With r2SCAN, we obtain for LaYScZn intermetallic (space group P4mm, tetragonal) an elastic tensor component C<sub>11</sub> of 87.7 GPa, an elastic tensor component C<sub>12</sub> of 19.2 GPa, an elastic tensor component C<sub>13</sub> of 30.9 GPa, an elastic tensor component C<sub>33</sub> of 74.5 GPa, an elastic tensor component C<sub>44</sub> of 41.4 GPa and an elastic tensor component C<sub>66</sub> of 36.4 GPa.
Calculations on Ba<sub>2</sub>Sc<sub>2</sub>Si<sub>2</sub>O (space group I4/mmm, tetragonal) with r²SCAN+rVV10 yield an elastic tensor component C<sub>11</sub> of 120 GPa, an elastic tensor component C<sub>12</sub> of 45.5 GPa, an elastic tensor component C<sub>13</sub> of 14.1 GPa, an elastic tensor component C<sub>33</sub> of 57.7 GPa, an elastic tensor component C<sub>44</sub> of 21.2 GPa and an elastic tensor component C<sub>66</sub> of 78.5 GPa.
Calculations on NbIrSn (space group F-43m) with r2SCAN yield an elastic tensor component C<sub>11</sub> of 284 GPa, an elastic tensor component C<sub>12</sub> of 139 GPa and an elastic tensor component C<sub>44</sub> of 82.3 GPa.
With r2SCAN, we obtain for matteuccite (NaHSO<sub>4</sub>·H<sub>2</sub>O) an elastic tensor component C<sub>44</sub> of 15.2 GPa, an elastic tensor component C<sub>55</sub> of 14.8 GPa, an elastic tensor component C<sub>66</sub> of 12.8 GPa, an elastic tensor component C<sub>15</sub> of 8.2 GPa, an elastic tensor component C<sub>25</sub> of -5.0 GPa and an elastic tensor component C<sub>35</sub> of -6.5 GPa.